Calculated properties

Ni1 Zn7 [Fm3̄m, #225] | SCAN+rVV10 | unit cell volume 409.9 Å³ | number of atoms in the cell 32
Nb2 Pt1 S5 [C2/m, #12] | r2SCAN meta-GGA | unit cell volume 611.2 Å³ | number of formula units Z 4
Mo1 Se4 V1 [P6̄m2, #187] | PBE+D3(BJ) | unit cell volume (6 atoms) 116.9 Å³ | volume per atom 19.48 Å³
Au1 I2 Rb1 [R3̄m, #166] | DFT (PBE) | unit cell volume (hexagonal axes, 12 atoms) 766.8 Å³
Bi3 Mg4 O14 Sb1 [C2/m, #12] | DFT (PBEsol) | unit cell volume 540.8 Å³ | number of atoms in the cell 44
Ba2Ti2Te5 [P21/m] | r2SCAN meta-GGA | unit cell volume 627.8 Å³ | number of formula units Z 2
Ir1 V1 [P2₁/m, #11] | r2SCAN meta-GGA | unit cell volume (4 atoms) 54.98 Å³
Ca2Lu3N4 [R-3m] | DFT (PBEsol) | unit cell volume (hexagonal axes) 430.1 Å³ | number of atoms in the cell 27
vacancy-ordered double perovskite Cs₂SnCl₆ | DFT (PBEsol) | unit cell volume 1108 Å³ | number of atoms in the cell 36
Cd1 S2 Te2 Zn3 [Cmm2, #35] | SevenNet-0 (machine-learned potential) | unit cell volume 419.0 Å³ | number of formula units Z 2
YPd6Sn [Fm-3m] | r2SCAN meta-GGA | unit cell volume (Z = 4) 529.0 Å³
Co2 Ni2 Pd1 Pt1 [P3m1, #156] | SevenNet-0 (machine-learned potential) | unit cell volume 76.00 Å³ | number of formula units Z 1 | volume per atom 12.67 Å³
VTiCN [R3m] | GFN1-xTB (tight binding) | unit cell volume (hexagonal axes) 105.0 Å³ | number of formula units Z 3
Fe5 Ga1 Ge1 Mn1 [Amm2, #38] | HSE06 hybrid DFT (remark: doubtful) | unit cell volume (16 atoms) 216.5 Å³
Cu2 Mg1 Se4 Si1 [Pmn2₁, #31] | DFT (PBEsol) | unit cell volume (Z = 2) 345.2 Å³
Al14 As27 Ga13 Ge2 [R3, #146] | r2SCANh | unit cell volume (hexagonal axes) 3819 Å³ | number of atoms in the cell 168
NbMoO4 [Pmn21] | DFT (PBE) | unit cell volume 139.1 Å³ | number of atoms in the cell 12
Hf3 O8 W1 [P2/m, #10] | DFT-LDA | unit cell volume 141.9 Å³ | number of formula units Z 1 | volume per atom 11.82 Å³
RhB [P63/mmc] | HSE06 hybrid DFT | unit cell volume (Z = 2) 39.80 Å³
Al4 As1 Cd1 P3 S1 [Pm, #6] | DFT (PBEsol) | unit cell volume (20 atoms) 432.8 Å³ | volume per atom 21.64 Å³
Hf1 N2 Sr1 [P4/nmm, #129] | r2SCAN+SOC | unit cell volume (8 atoms) 133.1 Å³
As1 Ga3 In2 P4 [Cm, #8] | r2SCAN meta-GGA | unit cell volume 455.7 Å³ | number of formula units Z 2
CaMg5P4 [P-3m1] | MS1 | unit cell volume 206.2 Å³ | number of formula units Z 1
Mg3ZnCd2O6 [Pm] | DFT (PBEsol) | unit cell volume 158.5 Å³ | number of atoms in the cell 12